Calculated properties

r2SCAN+rVV10 with HSE06 band edges run on cubic Y3Au3Bi4 (I-43d), Au_i finished: transition level above valence band (+1/0) = 0.74 eV, transition level below conduction band (+1/0) = 0.00 eV
r2SCAN with HSE06 band edges run on orthorhombic Cu2HgSiSe2S2 (Fmm2), Li_Hg finished: transition level above valence band (0/-1) = 0.04 eV, transition level below conduction band (0/-1) = 1.28 eV